Simulation summary

intermetallic BaIn$_2$ (Imma, orthorhombic) by r2SCAN+SOC (remark: The undoped crystal's own electrons and holes change the coefficient by 10 μV/K or more up to 10²¹ per cm³ at 300 K, up to 10²¹ at 600 K and up to 10²¹ at 900 K, and the second set's often at heavier doping and lower temperature too. Those values hang on the overlap, and on giving electrons and holes the same relaxation time. r2SCAN can close a real gap. HSE06 gives these bands no gap) => 300 K intrinsic carrier concentration 3.7e+20 cm⁻³, 600 K intrinsic carrier concentration 4.1e+20 cm⁻³, 900 K intrinsic carrier concentration 4.8e+20 cm⁻³
Mg2CdSeS2 (Cmc21) by r2SCAN+rVV10 => mean vibrational wavenumber of the Mg sublattice 259 cm^-1, mean vibrational wavenumber of the Cd sublattice 99 cm^-1, mean vibrational wavenumber of the Se sublattice 143 cm^-1, mean vibrational wavenumber of the S sublattice 240 cm^-1
LaMg2NbN4 (Pmn21), (230) surface, ending in half a plane of La2Mg4Nb2N6 over N, from the bulk band edges by DFT (r2SCAN) => surface ionisation energy 3.31 eV
CaBiVO5 (P-1) by DFT (r2SCAN) => occupation n_6s per Bi atom 1.7, centre of gravity of the occupied Bi 6s states with respect to the top of the valence band -7.86 eV, occupation n_6p per Bi atom 1.3, centre of gravity of the occupied Bi 6p states with respect to the top of the valence band -3.39 eV, occupation n_3d per V atom 3.0, centre of gravity of the occupied V 3d states with respect to the top of the valence band -3.48 eV